Simulation summary

Compound	Symmetry	Theory	Result	experimental value
ThK$_{2}$SeS$_{2}$	#12	r²SCAN+rVV10	energy above hull 6 meV/atom; cohesive energy 4.78 eV/atom; density 4.20 g/cm³; formation energy with spin-orbit coupling -1.935 eV/atom	-
CuZnO$_{5}$As	#58	r²SCAN	energy above hull 51 meV/atom; cohesive energy 3.99 eV/atom; density 4.43 g/cm³	-
rocksalt silver chloride	#225	r²SCAN	energy above hull 0.0 meV/atom; cohesive energy 2.73 eV/atom; density 5.58 g/cm³	cohesive energy = 127.2 kcal/mol (298 K), density = 5.56 g/cm³ (face centered cubic)
cyclopentadienylzirconium tribromide	#2	r²SCAN+rVV10	energy above hull 88 meV/atom; cohesive energy 4.83 eV/atom; density 3.24 g/cm³	-